{"compound": "Ba₂Fe₂As₂N", "space_group": "C2/m", "method": "r²SCAN shifted to the HSE06 gap", "refractive index at 589 nm (at 21° from c)": 3.04, "refractive index at 589 nm (along b)": 4.27, "refractive index at 589 nm (at 12° from a)": 4.79}
{"compound": "PbCrO(BO₃)", "space_group": "Pnma", "method": "r²SCAN+U shifted to the HSE06 gap", "refractive index at 589 nm (along a)": 2.06, "refractive index at 589 nm (along b)": 2.22, "refractive index at 589 nm (along c)": 2.18}
{"compound": "C₆H₃ClF₃NO", "space_group": "P2₁/c", "method": "r²SCAN+rVV10 shifted to the HSE06 gap", "refractive index at 589 nm (at 31° from c)": 1.47, "refractive index at 589 nm (at 43° from a)": 1.87, "refractive index at 589 nm (along b)": 1.91}
{"compound": "LiSr₂RuN₄", "space_group": "P2₁/m", "method": "r²SCAN shifted to the HSE06 gap", "refractive index at 589 nm (along b)": 1.45, "refractive index at 589 nm (at 8° from c)": 2.45, "refractive index at 589 nm (nearly perpendicular to the bc plane)": 2.74}
{"compound": "YAgMgF6", "space_group": "P42nm", "method": "r²SCAN shifted to the HSE06 gap", "refractive index at 589 nm (across c)": 1.48, "refractive index at 589 nm (along c)": 1.51}
{"compound": "Sr₂Sc₂O₅", "space_group": "P4/mmm", "method": "r²SCAN shifted to the HSE06 gap", "refractive index at 589 nm (across c)": 1.96, "refractive index at 589 nm (along c)": 1.95}
{"compound": "Li₂AlBS₄", "space_group": "I4̄", "method": "r²SCAN shifted to the HSE06 gap", "refractive index at 589 nm (across c)": 2.20, "refractive index at 589 nm (along c)": 2.21}
{"compound": "Rb2Mo2O7", "space_group": "P-1", "method": "r²SCAN shifted to the HSE06 gap", "refractive index at 589 nm (at 39° from a)": 1.86, "refractive index at 589 nm (at 21° from b)": 1.96, "refractive index at 589 nm (at 54° from a)": 1.97}
{"compound": "BaCu₃InS₄", "space_group": "Ama2", "method": "r²SCAN shifted to the HSE06 gap", "refractive index at 589 nm (along a)": 2.93, "refractive index at 589 nm (along b)": 2.78, "refractive index at 589 nm (along c)": 2.80}
{"compound": "KNaAuBi", "space_group": "P2₁/m", "method": "r²SCAN+rVV10 shifted to the HSE06 gap", "refractive index at 589 nm (along b)": 3.33, "refractive index at 589 nm (at 17° from a)": 3.29, "refractive index at 589 nm (at 32° from c)": 5.10}
{"compound": "C₁₀H₁₄Cl₄N₄Zn", "space_group": "C2/c", "method": "r²SCAN+rVV10 shifted to the HSE06 gap", "refractive index at 589 nm (at 26° from a)": 1.65, "refractive index at 589 nm (along b)": 1.83, "refractive index at 589 nm (at 20° from c)": 1.89}
{"compound": "LiCa2InGe2", "space_group": "Pnma", "method": "r²SCAN shifted to the HSE06 gap", "refractive index at 589 nm (along a)": 5.65, "refractive index at 589 nm (along b)": 5.27, "refractive index at 589 nm (along c)": 4.67}
{"compound": "Cs₃SiS₃", "space_group": "C2/m", "method": "r²SCAN+rVV10 shifted to the HSE06 gap", "refractive index at 589 nm (at 39° from c)": 2.01, "refractive index at 589 nm (at 13° from a)": 2.03, "refractive index at 589 nm (along b)": 2.04}
{"compound": "HoTmO₂(CN₂)", "space_group": "P3m1", "method": "r²SCAN shifted to the HSE06 gap", "refractive index at 589 nm (across c)": 1.85, "refractive index at 589 nm (along c)": 2.22}
{"compound": "BaPd2S3", "space_group": "P41212", "method": "r²SCAN shifted to the HSE06 gap", "refractive index at 589 nm (across c)": 2.90, "refractive index at 589 nm (along c)": 3.64}
{"compound": "RbHoSnI₆", "space_group": "P312", "method": "r²SCAN+rVV10 shifted to the HSE06 gap", "refractive index at 589 nm (across c)": 2.26, "refractive index at 589 nm (along c)": 2.16}